Simulation summary

Calculations on holes in SmMgIn [P-62m] with DFT-HSE06 yield a Seebeck coefficient at 900 K (doping 1e+18 per cm³) of -21 μV/K, a Seebeck coefficient at 900 K (doping 1e+19 per cm³) of -20 μV/K, a Seebeck coefficient at 900 K (doping 1e+20 per cm³) of -17 μV/K and a Seebeck coefficient at 900 K (doping 1e+21 per cm³) of 40 μV/K.
With r2SCAN+rVV10, we obtain for C12H12ClNO2S3 [P-1] a quadrupole coupling size (Cl) of 67.7 MHz and a highest NQR line (Cl) of 34.0 MHz.
Calculations on CaBaTi2O6 [P4mm] with r2SCAN+rVV10 (remark: doubtful) yield an electron effective mass of 0.64 electron masses.
With r2SCAN+rVV10, we obtain for Cd3ZnBr8 [R-3m] a layer strain when freed of 0.0 %, a layer spacing in the crystal of 6.28 Å and a shortest contact between layers of 3.84 Å.
Calculations on Rb3AsO4 [Pnma] with DFT-r2SCAN yield a mean on site force constant (Rb) of 41 N/m, a mean on site force constant (As) of 782 N/m and a mean on site force constant (O) of 216 N/m.
With MACE-MPA-0 (machine-learned potential), we obtain for MgCd3Te4 [P21/m] a volume of 29.3 Å³ per atom.
With DFT-HSE06, we obtain for Ba2AuTe3 [Cmcm] a computed band gap of 0.00 eV.
With DFT-r2SCAN, we obtain for AlB2-type HfB2 [P6/mmm] a density of states within about 0.2 eV of the Fermi level of 0.099 states/eV per atom.
With TASK, we obtain for Nb6WAl [Pm-3] a density of states within about 0.2 eV of the Fermi level of 0.699 states/eV per atom.
With DFT-r2SCAN, we obtain for ScZrPt2 [Cmcm] a reflectance (450 nm) of 38 %, a reflectance (550 nm) of 51 %, a reflectance (633 nm) of 54 % and a reflectance (650 nm) of 55 %.
With r2SCAN+rVV10, we obtain for delta-GeS2 a rms displacement along one axis at 298 K (Ge) of 0.110 Å and a rms displacement along one axis at 298 K (S) of 0.130 Å.
With DFT-r2SCAN, we obtain for ZrTaCr4 [F-43m] an absorption of a small sphere in water (400 to 700 nm) of 8.7 μm²/μm³ and an absorption of a small sphere in water (700 to 1350 nm) of 2.2 μm²/μm³.